| compound | symmetry | method | remark | result |
|---|---|---|---|---|
| Sb2OTe2 | C2/m | r2SCAN + spin-orbit coupling | The undoped crystal's own electrons and holes change the coefficient by 10 μV/K or more up to 10¹⁹ per cm³ at 300 K, up to 10²⁰ at 600 K and up to 10²⁰ at 900 K, and the second set's often at heavier doping and lower temperature too. Those values, of which some even have their sign reversed, hang on the gap, and on giving electrons and holes the same relaxation time. r2SCAN usually makes a gap too narrow. HSE06 gives these bands a gap of 0.35 eV | undoped Seebeck coefficient (300 K) -140 μV/K; undoped Seebeck coefficient (600 K) -100 μV/K; undoped Seebeck coefficient (900 K) -91 μV/K |
| La2Zn5In | Cmcm | r2SCAN meta-GGA | - | interband ε2 (3 eV) 11; interband ε2 (5 eV) 8.0 |
| CsAuSi2Br6(111) | Pa-3 | r2SCAN meta-GGA | - | surface energy 0.14 J/m² |
| ZrNbNi6 | P-6m2 | r2SCAN meta-GGA | - | absorption of a small sphere in water (400 to 700 nm) 9.1 μm²/μm³; absorption of a small sphere in water (700 to 1350 nm) 2.3 μm²/μm³ |
| La2WN4 | Fddd | r2SCAN meta-GGA | - | vibrational free energy (50 K) 62 meV/atom; vibrational free energy (100 K) 59 meV/atom; vibrational free energy (200 K) 47 meV/atom; vibrational free energy (298 K) 26 meV/atom; vibrational free energy (600 K) -75 meV/atom; vibrational free energy (1000 K) -263 meV/atom |
| LiFeCl4 | I-4 | HSE06 hybrid DFT | doubtful: it relaxed to a cell whose proportions differ from the given one's by over 8% | formation energy -1.42 eV per atom |
| TlGaBr4 | P21/c | r2SCAN+rVV10 | - | mean Bader basin volume (Tl) 32.0 Å³; mean Bader basin volume (Ga) 12.2 Å³; mean Bader basin volume (Br) 37.4 Å³ |
| BaNi2Rh | Pmmn | r2SCAN meta-GGA | - | states at the Fermi level 0.65 per eV per atom |